We ran r2SCAN+rVV10 on tetragonal ordered AlSb0.5As0.5 (P-4m2) and found that its rms displacement along one axis at 298 K (Al) is 0.098 Å, its rms displacement along one axis at 298 K (Sb) is 0.093 Å and its rms displacement along one axis at 298 K (As) is 0.091 Å.